With PET-OMAD-S+D3(BJ) (machine-learned potential), we obtain for C54H58Si2 in P-1, no. 2 a cell volume V of 1004 Å³ and a number of atoms in the cell of 114.
Calculations on RuAl in P3m1 with r²SCAN yield a volume of the unit cell (4 atoms) of 56.96 Å³.
With LAK, we obtain for CaMg2SbN in P4/mmm a volume of the unit cell of 93.85 Å³ and a number of atoms in the cell of 5.
Calculations on β-TeI with PET-MAD-S 1.6+D3(BJ) (machine-learned potential) yield a unit cell volume (Z = 8) of 617.3 Å³.
Calculations on Cr3Se4 in C2/m, no. 12 with PET-OMat-S (machine-learned potential) yield a volume of the unit cell (Z = 2) of 280.9 Å³.
Calculations on Ga4PNAs2 in Pm, no. 6 with r²SCAN yield a unit-cell volume of 151.0 Å³ and a number of atoms in the cell of 8.
Calculations on Cs4I3Br in Pm-3m with GGA-PBEsol yield a volume of the unit cell (8 atoms) of 430.9 Å³.
Calculations on Mg4Al2Te7 in C2 with r²SCANh yield a unit cell volume (26 atoms) of 866.1 Å³ and a volume per atom of 33.31 Å³.
With r²SCAN, we obtain for Hf6BiCeSi8O32 in I-4, no. 82 a unit cell volume (96 atoms) of 967.7 Å³.
Calculations on Y4Rh7Sn6 in Im-3m with r²SCAN yield a volume of the unit cell of 666.7 Å³ and a number of atoms in the cell of 34.
With r²SCAN, we obtain for ZnCd3Se4 in P21, no. 4 a volume of the conventional unit cell of 435.6 Å³, a number of formula units Z of 2 and a volume per atom of 27.22 Å³.
Calculations on diamond cubic Si in Fd-3m, no. 227 with GGA-PBEsol yield a conventional cell volume (8 atoms) of 160.2 Å³.
Calculations on PoTeCl2 in C2/m, no. 12 with optPBE-vdW yield a cell volume (Z = 4) of 502.7 Å³.
With SevenNet-l3i5 (machine-learned potential), we obtain for CuAl3 in P4/mmm a cell volume (Z = 1) of 59.96 Å³.
With DFT-LDA, we obtain for cubic ZrO2 in Fm-3m a cell volume V (Z = 4) of 125.5 Å³.
Calculations on BiY2O5 in P-1, no. 2 with r²SCAN+rVV10 yield a conventional cell volume of 464.0 Å³ and a number of formula units Z of 4.